[r2SCAN] yttrium copper phosphide YCuP (P6₃/mmc): magnetic moment = 0.00 μB per formula unit
[v2-sregTM] platinum cobalt silicide Pt₂CoSi (Fmmm) (remark: other calculations of this phase find no net moment): total magnetic moment = 1.46 μB per formula unit
[r2SCAN+rVV10] Pt₄Ge₃Sb₂Te₃ (R3): magnetic moment = 0.00 μB/formula unit
[r2SCAN+U] Fe(H₂PO₄)₃ (R3̄c): magnetic moment per formula unit = 0.00 μB
[r2SCAN] tetragonal double perovskite Ba₂YTaO₆: M_tot = 0.00 μB per formula unit
[r2SCAN] lead manganese titanium oxide PbMnTi₂O₆ (P4/mmm) (remark: another spin order may be lower): net moment per formula unit = 5.0 μB
[r2SCAN+rVV10] CsPO₃ (Pnma): total magnetic moment per formula unit = 0.00 μB
[TASK] MnZn3SeTe3 (Amm2) (remark: another spin order may be lower): total magnetic moment = 5.00 μB/formula unit
[r2SCAN] Ta-Fe-Co-Al compound Ta₂FeCo₃Al₂ (Pn3̄m): total magnetic moment per formula unit = 3.00 μB
[PBEsol+SOC] silver manganese gallium selenide AgMn₂GaSe₄ (I4̄2m) (remark: not the ground state): magnetic moment = 10.00 μB per formula unit
[r2SCAN] CaLaAg2 (Fm-3m): magnetic moment = 0.00 μB/formula unit
[PBE] sodium titanium chloride Na₂Ti₃Cl₈ (R3̄m): magnetic moment = 6.00 μB/formula unit